Computed values

Calculations on a vacant N site in BeCN$_2$ (I$\bar{4}$m2) with DD-RSH-CAM (remark: further charges may be stable) yield a (1+/2−) level relative to the valence band maximum of 4.50 eV, a (1+/2−) level's depth below the conduction band minimum of 1.96 eV, a (2−/3−) level relative to the valence band maximum of 5.77 eV and a (2−/3−) level's depth below the conduction band minimum of 0.69 eV.

With r²SCAN with HSE06 band edges, we obtain for a Sc interstitial in pyrochlore-type scandium disilicate (remark: further charges may be stable) a (3+/2+) level relative to the valence band maximum of 3.78 eV, a (3+/2+) level's depth below the conduction band minimum of 1.89 eV, a (2+/1+) level relative to the valence band maximum of 4.01 eV and a (2+/1+) level's depth below the conduction band minimum of 1.67 eV.

With hybrid DFT (HSE06), we obtain for Zn vacancy in La3ZnGaSe7 (P63) a (2+/1+) level relative to the valence band maximum of 0.19 eV, a (2+/1+) level's depth below the conduction band minimum of 2.26 eV, a (1+/0) level relative to the valence band maximum of 0.21 eV, a (1+/0) level's depth below the conduction band minimum of 2.25 eV, a (0/2−) level relative to the valence band maximum of 0.54 eV and a (0/2−) level's depth below the conduction band minimum of 1.92 eV.

With DD-RSH-CAM, we obtain for interstitial H in MgHgSe2 (P3m1) a (1+/0) level relative to the valence band maximum of 1.62 eV and a (1+/0) level's depth below the conduction band minimum of 0.00 eV.

With r²SCAN with HSE06 band edges, we obtain for La at the Ba position in UBa$_2$Na$_2$O$_2$S$_4$ (P$\bar{1}$) (remark: further charges may be stable) a (1+/0) level relative to the valence band maximum of 1.77 eV and a (1+/0) level's depth below the conduction band minimum of 0.79 eV.

With r²SCAN with HSE06 band edges, we obtain for As at the Se position in chalcopyrite silver aluminum selenide a (0/1−) level relative to the valence band maximum of 1.19 eV and a (0/1−) level's depth below the conduction band minimum of 1.11 eV.

Calculations on Al at the Si position in orthorhombic distrontium silicide with r²SCAN with HSE06 band edges yield a (1+/0) level relative to the valence band maximum of 0.21 eV, a (1+/0) level's depth below the conduction band minimum of 0.60 eV, a (0/1−) level relative to the valence band maximum of 0.60 eV and a (0/1−) level's depth below the conduction band minimum of 0.22 eV.

Calculations on S on Cl's site in BaCl2·H2O (Pnma) (site 4c at 0.38 0.25 0.83) with hybrid DFT (HSE06) (remark: further charges may be stable) yield a (3+/1+) level relative to the valence band maximum of 0.76 eV, a (3+/1+) level's depth below the conduction band minimum of 5.86 eV, a (1+/1−) level relative to the valence band maximum of 2.43 eV and a (1+/1−) level's depth below the conduction band minimum of 4.18 eV.

Calculations on Li on Ca's site in Ca2MgWO6 (P21/c) with hybrid DFT (HSE06) (remark: further charges may be stable) yield a (1+/1−) level relative to the valence band maximum of 1.06 eV and a (1+/1−) level's depth below the conduction band minimum of 3.79 eV.

Calculations on O at the P position in NaP$_{15}$ (P$\bar{1}$) (site 2i at 0.11 0.91 0.35) with DD-RSH-CAM yield a (1+/1−) level relative to the valence band maximum of 1.56 eV and a (1+/1−) level's depth below the conduction band minimum of 0.63 eV.

Calculations on an In interstitial in copper indium telluride (I$\bar{4}$2d) with r²SCAN+rVV10 with HSE06 band edges yield a (2+/1+) level relative to the valence band maximum of 0.52 eV, a (2+/1+) level's depth below the conduction band minimum of 0.50 eV, a (1+/1−) level relative to the valence band maximum of 0.87 eV and a (1+/1−) level's depth below the conduction band minimum of 0.15 eV.

With PBE0, we obtain for B on Mg's site next to Ga on Mg's site in MgO (Fm-3m) (remark: B_Mg–Ga_Mg(-2) has rearranged away from the named sites) a (0/2−) level relative to the valence band maximum of 6.20 eV.

Calculations on Cl on O's site in Pb2NbO2(SeO3)2Cl (P21) (site 2a at 0.33 0.51 0.76) with r²SCAN with HSE06 band edges yield a (1+/1−) level relative to the valence band maximum of 2.64 eV and a (1+/1−) level's depth below the conduction band minimum of 0.95 eV.

With r²SCAN with HSE06 band edges, we obtain for Zr at the La position in strontium lanthanum gallate (I4mm) (remark: further charges may be stable) a (1+/0) level relative to the valence band maximum of 4.23 eV and a (1+/0) level's depth below the conduction band minimum of 0.56 eV.

Calculations on N at the O position in double perovskite ScBa$_2$SbO$_6$ with DD-RSH-CAM yield a (1+/0) level relative to the valence band maximum of 2.28 eV, a (1+/0) level's depth below the conduction band minimum of 4.57 eV, a (0/1−) level relative to the valence band maximum of 3.21 eV and a (0/1−) level's depth below the conduction band minimum of 3.64 eV.

With hybrid DFT (HSE06), we obtain for antisite N on the In sublattice in Ga$_3$InN$_4$ (P3m1) a (2+/1+) level relative to the valence band maximum of 0.39 eV, a (2+/1+) level's depth below the conduction band minimum of 1.47 eV, a (1+/0) level relative to the valence band maximum of 1.36 eV and a (1+/0) level's depth below the conduction band minimum of 0.50 eV.

With r²SCAN with HSE06 band edges, we obtain for P on Si's site in CaMgSi2O6 (C2/c) a (1+/1−) level relative to the valence band maximum of 4.34 eV and a (1+/1−) level's depth below the conduction band minimum of 2.16 eV.

With hybrid DFT (HSE06), we obtain for Mg on Al's site in Sr3Al3Ge2SbO14 (P321) a (0/1−) level relative to the valence band maximum of 1.12 eV and a (0/1−) level's depth below the conduction band minimum of 4.35 eV.

Calculations on Re at the Mo position in MoMgN$_2$ (P6$_3$/mmc) with r²SCAN with HSE06 band edges yield a (1+/0) level relative to the valence band maximum of 1.17 eV.

With r²SCAN with HSE06 band edges, we obtain for a vacant W site in WMg$_3$N$_4$ (Pmn2$_1$) (remark: further charges may be stable) a (0/1−) level relative to the valence band maximum of 3.35 eV, a (0/1−) level's depth below the conduction band minimum of 1.48 eV, a (1−/2−) level relative to the valence band maximum of 3.85 eV, a (1−/2−) level's depth below the conduction band minimum of 0.98 eV, a (2−/4−) level relative to the valence band maximum of 4.35 eV and a (2−/4−) level's depth below the conduction band minimum of 0.48 eV.

With hybrid DFT (HSE06), we obtain for Ho at the Na position in MgNa$_4$TeO$_6$ (C2) (site 2b at 0 0.16 0.5) (remark: further charges may be stable; 4f levels left out) a (2+/0) level relative to the valence band maximum of 3.49 eV and a (2+/0) level's depth below the conduction band minimum of 1.11 eV.

Calculations on Al at the C position in 8H-silicon carbide (P6$_3$mc) (site 2b at 1/3 2/3 0.22) with r²SCAN with HSE06 band edges (remark: further charges may be stable) yield a (2+/1+) level relative to the valence band maximum of 1.06 eV, a (2+/1+) level's depth below the conduction band minimum of 1.59 eV, a (1+/0) level relative to the valence band maximum of 1.20 eV and a (1+/0) level's depth below the conduction band minimum of 1.46 eV.

Calculations on a pair made of Ge at the Ga position and S at the O position in monoclinic gallium oxide with PBE0 yield a (3+/1+) level relative to the valence band maximum of 1.52 eV.

With r²SCAN+rVV10 with HSE06 band edges, we obtain for a H interstitial in IrTe$_6$Br$_3$ (R$\bar{3}$c) (remark: further charges may be stable) a (1+/1−) level relative to the valence band maximum of 1.30 eV and a (1+/1−) level's depth below the conduction band minimum of 0.37 eV.